DFT results

When AlAgMg2Te4 (I-42m, no. 121) ((100) in-plane biaxial strain of -1.5%) is calculated with PBEsol, the CBM effective mass is 0.14 m_e.

We ran HSE06 + SOC on n-type conduction in CuYS2 (Pnma, no. 62) and found that its Seebeck coefficient at 300 K and a carrier concentration of 1e+18 cm⁻³ is -604 μV/K, its Seebeck coefficient at 300 K and a carrier concentration of 1e+19 cm⁻³ is -406 μV/K, its Seebeck coefficient at 300 K and a carrier concentration of 1e+20 cm⁻³ is -213 μV/K and its Seebeck coefficient at 300 K and a carrier concentration of 1e+21 cm⁻³ is -54 μV/K.

We ran r2SCAN on InSc3B4 (P-6m2, no. 187) and found that its B0 is 134 GPa.

When Sr2PtSbO6 (C2/m) is calculated with r2SCAN, the magnetic ordering temperature in the mean-field approximation is 104 K, the Curie–Weiss θ is -98 K, the total magnon bandwidth W_mag is 65 meV and the spin-wave velocity along the fastest direction is 53 km/s.

When WBaO4 (P2_1/c, no. 14) is calculated with r2SCAN, the distance to the convex hull is 35 meV atom⁻¹, the E_coh is 6.40 eV atom⁻¹, the ρ_calc is 7.18 g/cm³ and the formation energy with SOC is -2.831 eV atom⁻¹. Measurements on WBaO4 (I41/a) find a formation enthalpy of -1703 kJ/mol (298 K). Measurements on WBaO4 (tetragonal, I41/a) find a density of 6.35 g/cm³.

We ran r²SCAN + SOC on n-type conduction in MoW7Se16 (P-6m2, no. 187) (remark: The undoped crystal's own electrons and holes change the coefficient by 10 μV/K or more up to 10¹⁸ per cm³ at 900 K, and the second set's often at heavier doping and lower temperature too. Those values hang on the gap, and on giving electrons and holes the same relaxation time. r2SCAN usually makes a gap too narrow. HSE06 gives these bands a gap of 1.40 eV) and found that its Seebeck coefficient at 300 K and a carrier concentration of 1e+18 cm⁻³ is -569 μV/K, its Seebeck coefficient at 300 K and a carrier concentration of 1e+19 cm⁻³ is -372 μV/K, its Seebeck coefficient at 300 K and a carrier concentration of 1e+20 cm⁻³ is -187 μV/K and its Seebeck coefficient at 300 K and a carrier concentration of 1e+21 cm⁻³ is -61 μV/K.

When NbZrSiC (P-6m2, no. 187) is calculated with PET-MAD-S 1.6 (machine-learned potential), the lowest Γ-point phonon frequency excluding acoustic modes (imaginary reported as negative) is 100.3 cm^-1.

We ran r2SCAN on GaIrLa3 (P-1, no. 2) and found that its elastic shear modulus is 12.1 GPa, its modulus of elasticity is 33.2 GPa, its lateral contraction ratio ν is 0.37, its ρ_calc is 7.71 g/cm³, its inverse volume compressibility is 40.7 GPa and its elastic anisotropy index Aᵁ is 4.5.

We ran rigid-ion Morse (force field) on NiZn5O6 (C2/m, no. 12) and found that its lowest Γ-point phonon frequency excluding acoustic modes (imaginary reported as negative) is 157.2 cm^-1.

We ran r²SCAN+rVV10 on In4BaI6 (Cm, no. 8) and found that its distance to the convex hull is 68 meV atom⁻¹, its E_coh is 2.84 eV atom⁻¹, its ρ_calc is 4.92 g/cm³ and its formation energy with SOC is -0.867 eV atom⁻¹.

When In12MgLa4 (Im-3m, no. 229) is calculated with r2SCAN (remark: metallic, and in good metals electrons carry most of the heat), the ratio of bulk to shear moduli (K/G) is 2.30, the longitudinal sound velocity is 3.49 km/s, the transverse sound velocity is 1.83 km/s, the vm is 2.05 km/s, the Debye temperature is 203 K and the minimal lattice thermal conductivity (k_min) is 0.44 W/(m·K).

When PbGeSi3 (C2/m) is calculated with PBEsol, the formation enthalpy is 0.19 eV atom⁻¹.

When AlB6P7 (R3, no. 146) is calculated with r2SCAN, the CBM effective mass is 0.33 m_e.

When TaC (100)/LuN (100) is calculated with r²SCAN+rVV10, the smallest cross-interface atomic separation is 2.03 Å and the interfacial dipole is 0.89 eV.

When ZrBa2Te2S2 (I4/mmm, no. 139) is calculated with r²SCAN+rVV10, the B0 is 51 GPa.

When positive charge carriers (holes) in SnGaInF6 (P3m1, no. 156) is calculated with r²SCAN + SOC, the Seebeck coefficient at 300 K and a carrier concentration of 1e+18 cm⁻³ is 742 μV/K, the Seebeck coefficient at 300 K and a carrier concentration of 1e+19 cm⁻³ is 544 μV/K, the Seebeck coefficient at 300 K and a carrier concentration of 1e+20 cm⁻³ is 346 μV/K and the Seebeck coefficient at 300 K and a carrier concentration of 1e+21 cm⁻³ is 157 μV/K.

We ran PBEsol on Pt3Ru2 (R-3m, no. 166) ((0001) in-plane biaxial strain of +0.8%) and found that its lowest Γ-point phonon frequency excluding acoustic modes (imaginary reported as negative) is 54.75 cm^-1.

When In5Cu (P4/mmm, no. 123) ((100) in-plane biaxial strain of -1.5%) is calculated with r2SCAN, the volume is 22.9 Å3/atom.

When Sn2Pd3Y (P6_3/mmc, no. 194) is calculated with r2SCAN, the volume-specific absorption cross-section σ_abs/V of a small sphere in H₂O (400–700 nm) is 23 μm²/μm³ and the volume-specific absorption cross-section σ_abs/V of a small sphere in H₂O (700–1350 nm) is 6.5 μm²/μm³.

We ran r2SCAN on Y9C (P6_3/mcm, no. 193) and found that its calculated bandgap energy is 0.00 eV.

When PtNbB (Cmcm, no. 63) is calculated with r2SCAN, the Im ε_inter at ħω = 0.5 eV is 43, the Im ε_inter at ħω = 0.75 eV is 38, the Im ε_inter at ħω = 1 eV is 35, the Im ε_inter at ħω = 1.25 eV is 32, the Im ε_inter at ħω = 1.5 eV is 26 and the Im ε_inter at ħω = 2 eV is 23.

When Na3AlP2O8 (C2/m, no. 12) is calculated with r2SCAN, the B0 is 95 GPa.

When GeSnSiC3 (P1, no. 1) is calculated with PBE0, the calculated bandgap energy is 1.29 eV.

We ran r2SCAN on D022 Ni3Mo and found that its ρ_calc is 9.77 g/cm³, its E_coh is 4.92 eV atom⁻¹ and its DOS(EF) is 0.754 per eV per atom.